DFT results

1T-PtS2 (P-3m1) by r²SCAN -> volume of the unit cell 61.11 Å³, number of atoms in the cell 3